{"formula": "GaAl₂NP₂", "sg": "P3m1", "xc": "DFT (PBEsol)", "conventional cell volume [Å³]": 101.2, "number of atoms in the cell": 6}
{"formula": "Bi4Si3O12", "sg": "I-43d", "xc": "DFT (r2SCAN)", "unit cell volume (76 atoms) [Å³]": 1097, "volume per atom [Å³]": 14.43}
{"formula": "PaPuBr6", "sg": "C2/m", "xc": "r2SCAN+rVV10", "unit cell volume (Z = 2) [Å³]": 575.2}
{"formula": "CaFe₂Al", "sg": "Pmma", "xc": "DFT (r2SCAN)", "cell volume (Z = 2) [Å³]": 146.6, "volume per atom [Å³]": 18.32}
{"formula": "Cs6TiCrO7", "sg": "Pc", "xc": "PBE+U", "unit-cell volume (Z = 2) [Å³]": 745.2, "volume per atom [Å³]": 24.84}
{"formula": "PtCuAgSb", "sg": "F-43m", "xc": "DFT (r2SCAN)", "cell volume [Å³]": 270.9, "number of formula units Z": 4, "volume per atom [Å³]": 16.93}
{"formula": "Sn3GeO8", "sg": "Cm", "xc": "optB88-vdW", "unit cell volume [Å³]": 337.6, "number of atoms in the cell": 24}
{"formula": "Sc₂GaAlO₆", "sg": "Cm", "xc": "SevenNet-l3i5+D3(BJ) (machine-learned potential)", "volume of the unit cell [Å³]": 216.0, "number of formula units Z": 2}
{"formula": "CuGaGe2P4", "sg": "I-42m", "xc": "hybrid DFT (HSE06)", "unit cell volume (16 atoms) [Å³]": 311.4, "volume per atom [Å³]": 19.46}
{"formula": "cubic BaF2", "sg": "Fm-3m", "xc": "r2SCAN+rVV10", "unit cell volume (12 atoms) [Å³]": 233.4}
{"formula": "Ga₂ZnGeO₆", "sg": "R3", "xc": "hybrid DFT (HSE06)", "unit-cell volume (hexagonal axes, Z = 3) [Å³]": 291.7}
{"formula": "Mg₂Pd₅Ag₄Au", "sg": "Cm", "xc": "DFT (r2SCAN)", "unit-cell volume [Å³]": 386.6, "number of atoms in the cell": 24}
{"formula": "Ru7Rh3", "sg": "P-6m2", "xc": "DFT (r2SCAN)", "unit cell volume (10 atoms) [Å³]": 136.3, "volume per atom [Å³]": 13.63}
{"formula": "Ga₂BAsS₂", "sg": "P3m1", "xc": "r2SCAN+rVV10", "conventional cell volume (6 atoms) [Å³]": 112.0}
{"formula": "Bi₂Fe₂O₅", "sg": "P1̄", "xc": "r2SCAN+U+rVV10", "volume of the conventional unit cell [Å³]": 734.4, "number of formula units Z": 6}
{"formula": "CoNi₃", "sg": "P6̄m2", "xc": "SevenNet-0 (machine-learned potential)", "cell volume (4 atoms) [Å³]": 43.67}
{"formula": "CaInGeH", "sg": "P3m1", "xc": "LAK", "unit cell volume (Z = 1) [Å³]": 86.46}
{"formula": "TlNbO4", "sg": "P2/c", "xc": "DFT (PBEsol)", "unit-cell volume (Z = 2) [Å³]": 153.3, "volume per atom [Å³]": 12.77}
{"formula": "wurtzite ZnS", "sg": "P63mc", "xc": "PBE+D3", "unit cell volume [Å³]": 78.05, "number of atoms in the cell": 4, "volume per atom [Å³]": 19.51}
{"formula": "CsNa₂AsO₄", "sg": "I4̄2m", "xc": "DFT (PBEsol)", "unit-cell volume (Z = 2) [Å³]": 268.6}
{"formula": "As₂PS₆", "sg": "P3̄1m", "xc": "r2SCAN+rVV10", "unit cell volume (Z = 1) [Å³]": 182.8}
{"formula": "LuTiSbO6", "sg": "P312", "xc": "r2SCAN+D3(BJ)", "cell volume (Z = 1) [Å³]": 108.2, "volume per atom [Å³]": 12.03}
{"formula": "CaIrRhO₆", "sg": "P312", "xc": "DFT (r2SCAN)", "volume of the conventional unit cell (9 atoms) [Å³]": 114.1}
{"formula": "SrCaNI", "sg": "P63mc", "xc": "DFT (r2SCAN)", "unit-cell volume [Å³]": 199.5, "number of atoms in the cell": 8}
{"formula": "HfSn3F12", "sg": "P-1", "xc": "DFT (r2SCAN)", "volume of the unit cell [Å³]": 261.6, "number of formula units Z": 1}
{"formula": "Rb₂LuScO₄", "sg": "Pmma", "xc": "r2SCAN+rVV10", "unit cell volume (16 atoms) [Å³]": 244.5, "volume per atom [Å³]": 15.28}
{"formula": "LuIrSi₃", "sg": "I4mm", "xc": "DFT (PBEsol)", "unit cell volume (Z = 2) [Å³]": 164.8}
{"formula": "Sr₂Au₃Si", "sg": "R3̄m", "xc": "r2SCAN+rVV10", "unit cell volume (hexagonal axes) [Å³]": 388.8, "number of formula units Z": 3}
{"formula": "ordered Ga₀.₂In₀.₆Al₀.₂N", "sg": "R3m", "xc": "hybrid DFT (HSE06)", "cell volume (hexagonal axes, 30 atoms) [Å³]": 407.9}
{"formula": "K₂PdC₂", "sg": "P3̄m1", "xc": "PET-OMat-S (machine-learned potential)", "unit cell volume [Å³]": 123.4, "number of atoms in the cell": 5, "volume per atom [Å³]": 24.68}
{"formula": "LaPd₅CuSn", "sg": "P4/mmm", "xc": "DFT (r2SCAN)", "unit cell volume [Å³]": 136.3, "number of formula units Z": 1}
{"formula": "SrGa₄", "sg": "I4/mmm", "xc": "DFT (r2SCAN)", "volume of the unit cell (Z = 2) [Å³]": 209.2}